Calculations on Ra2SrF6 [Immm, #71] with r²SCAN yield an electric field gradient (EFG) Vzz at radium nuclei of -6.08 ×10²¹ V/m², an asymmetry parameter of the electric field gradient at Ra of 0.00, an electric field gradient (EFG) Vzz at strontium nuclei of -1.73 ×10²¹ V/m², an asymmetry parameter of the electric field gradient at Sr of 0.37, an absolute value of eQV_zz/h at the strontium nucleus of 12.8 MHz and a max. NQR freq. (Sr) of 2.10 MHz.

With r2SCAN+rVV10, we obtain for Cs2HgCdBr6 [P2_1/c, #14] an electric field gradient (EFG) Vzz at cesium nuclei of 2.28 ×10²¹ V/m², an asymmetry parameter of the electric field gradient at Cs of 0.58, an absolute value of eQV_zz/h at the cesium nucleus of 0.189 MHz, a max. NQR freq. (Cs) of 0.039 MHz, an electric field gradient (EFG) Vzz at cadmium nuclei of 6.55 ×10²¹ V/m² and an asymmetry parameter of the electric field gradient at Cd of 0.10.

With r²SCAN, we obtain for LaMg2Zn3 [P6/mmm, #191] an electric field gradient (EFG) Vzz at lanthanum nuclei of -1.74 ×10²¹ V/m², an asymmetry parameter of the electric field gradient at La of 0.00, an absolute value of eQV_zz/h at the lanthanum nucleus of 8.66 MHz, a max. NQR freq. (La) of 1.86 MHz, an electric field gradient (EFG) Vzz at magnesium nuclei of -0.81 ×10²¹ V/m² and an asymmetry parameter of the electric field gradient at Mg of 0.00.

With r2SCAN+U, we obtain for TlCrF4 [C2/c] an electric field gradient (EFG) Vzz at thallium nuclei of -6.54 ×10²¹ V/m², an asymmetry parameter of the electric field gradient at Tl of 0.30, an electric field gradient (EFG) Vzz at chromium nuclei of -5.29 ×10²¹ V/m², an asymmetry parameter of the electric field gradient at Cr of 0.11, an absolute value of eQV_zz/h at the chromium nucleus of 19.2 MHz and a max. NQR freq. (Cr) of 9.61 MHz.

Calculations on Ca5Bi3 [P6_3/mcm, #193] with r2SCAN+rVV10 yield an electric field gradient (EFG) Vzz at bismuth nuclei of 12.7 ×10²¹ V/m², an asymmetry parameter of the electric field gradient at Bi of 0.64, an absolute value of eQV_zz/h at the bismuth nucleus of 129 MHz and a max. NQR freq. (Bi) of 20.8 MHz.

With r²SCAN, we obtain for scheelite-type NaGdW2O8 [I-4, #82] an electric field gradient (EFG) Vzz at sodium nuclei of -0.33 ×10²¹ V/m², an asymmetry parameter of the electric field gradient at Na of 0.00, an absolute value of eQV_zz/h at the sodium nucleus of 0.825 MHz, a max. NQR freq. (Na) of 0.413 MHz, an electric field gradient (EFG) Vzz at gadolinium nuclei of -7.84 ×10²¹ V/m² and an asymmetry parameter of the electric field gradient at Gd of 0.00.

Calculations on Y2NiB10 [Pbam, #55] with r²SCAN yield an electric field gradient (EFG) Vzz at yttrium nuclei of 0.99 ×10²¹ V/m², an asymmetry parameter of the electric field gradient at Y of 0.60, an electric field gradient (EFG) Vzz at nickel nuclei of -4.98 ×10²¹ V/m², an asymmetry parameter of the electric field gradient at Ni of 0.78, an absolute value of eQV_zz/h at the nickel nucleus of 19.5 MHz and a max. NQR freq. (Ni) of 10.7 MHz.

Calculations on K2AgClF6 [P-1, #2] with r²SCAN yield an electric field gradient (EFG) Vzz at chlorine nuclei of 73.5 ×10²¹ V/m², an asymmetry parameter of the electric field gradient at Cl of 0.02, an absolute value of eQV_zz/h at the chlorine nucleus of 145 MHz and a max. NQR freq. (Cl) of 72.6 MHz.